Simulation summary

Compound	Symmetry	Functional	Result
Ir$_{2}$MgK$_{3}$O$_{9}$	P6$_{3}$/mmc, no. 194	r²SCAN	electrons per atom (filled shells, K 3p) 6.0; band centre from the Fermi level (filled shells, K 3p) -12.06 eV; electrons per atom (filled shells, Ir 5d) 6.0; band centre from the Fermi level (filled shells, Ir 5d) -5.42 eV; electrons per atom (filled shells, O 2p) 4.9; band centre from the Fermi level (filled shells, O 2p) -3.17 eV
CaGe$_{3}$	R$\bar{3}$m, no. 166	r²SCAN	electrons per atom (filled shells, Ge 4s) 1.6; band centre from the Fermi level (filled shells, Ge 4s) -7.92 eV; electrons per atom (filled shells, Ge 4p) 2.8; band centre from the Fermi level (filled shells, Ge 4p) -3.35 eV